DFT-PBEsol gives anatase (TiO2) a cell volume V (Z = 4) of 136.2 Å³.

DFT-PBE predicts that WNa2S4 (P-421c) has a cell volume V (Z = 2) of 409.9 Å³.

MACE-MPA-0 (machine-learned potential) predicts that Al4CoPt (P4/mmm) has a cell volume V of 96.42 Å³ and a number of formula units Z of 1.

DFT-r2SCAN gives In3Pd4Sr2 (Cmce) a cell volume V (Z = 4) of 787.7 Å³ and a volume per atom of 21.88 Å³.

DFT-r2SCAN predicts that NpF3 (P63/m) has a cell volume V of 127.8 Å³, a number of atoms in the cell of 8 and a volume per atom of 15.97 Å³.

PET-MAD-S 1.6 (machine-learned potential) predicts that HgRb2Cs2Sb2 (R-3m) has a cell volume V (hexagonal axes) of 1104 Å³, a number of atoms in the cell of 21 and a volume per atom of 52.56 Å³.

DFT-r2SCAN predicts that Cu15Pd2La2 (C2/m) has a cell volume V (38 atoms) of 552.5 Å³.

BEEF-vdW predicts that Ni2CoSi3 (P21/m) has a cell volume V (12 atoms) of 138.7 Å³ and a volume per atom of 11.56 Å³.

DFT-PBEsol gives InLiTe2 (P3m1) a cell volume V of 116.3 Å³ and a number of formula units Z of 1.

DFT-PBEsol gives TiAuZnSn (Pmmm) a cell volume V of 68.25 Å³ and a number of atoms in the cell of 4.

DFT-r2SCAN gives NaGdCoWO6 (P21) a cell volume V (Z = 2) of 231.2 Å³.

DFT-HSE06 gives GaInB2N4 (Amm2) a cell volume V of 146.8 Å³ and a number of formula units Z of 2.

r2SCAN+rVV10+SOC predicts that AgCsF6 (R-3) has a cell volume V (hexagonal axes) of 397.4 Å³ and a number of formula units Z of 3.

PET-OMAD-S (machine-learned potential) predicts that ZnSiN2 (P3m1) has a cell volume V (4 atoms) of 41.84 Å³ and a volume per atom of 10.46 Å³.

DFT-PBEsol gives CdCaK2Sb2 (P-4m2) a cell volume V (Z = 1) of 201.4 Å³.

DFT-PBEsol predicts that SnY (P21/m) has a cell volume V (Z = 2) of 106.3 Å³.

DFT-r2SCAN predicts that MgGeS2 (R-3m) has a cell volume V (hexagonal axes, Z = 3) of 227.3 Å³ and a volume per atom of 18.95 Å³.

DFT-HSE06 gives ThBiAc2LaO4Te (P4/nmm) a cell volume V of 463.4 Å³, a number of atoms in the cell of 20 and a volume per atom of 23.17 Å³.

DFT-r2SCAN gives RuCa2B10 (Pbam) a cell volume V of 273.5 Å³ and a number of formula units Z of 2.

DFT-PBE predicts that NbTaN2 (C2) has a cell volume V of 261.8 Å³, a number of formula units Z of 6 and a volume per atom of 10.91 Å³.

DFT-r2SCAN predicts that Co2PtCu4Al3 (P3m1) has a cell volume V (10 atoms) of 142.9 Å³ and a volume per atom of 14.29 Å³.

rSCAN gives AlB2-type YB2 a cell volume V (Z = 1) of 36.21 Å³.

DFT-PBEsol predicts that Sn2GePb5 (P3m1) has a cell volume V of 296.7 Å³, a number of atoms in the cell of 8 and a volume per atom of 37.09 Å³.

PET-MAD-S 1.6 (machine-learned potential) predicts that Te-I (remark: doubtful: it relaxed to a cell whose proportions differ from the given one's by over 8%) has a cell volume V of 109.5 Å³ and a number of atoms in the cell of 3.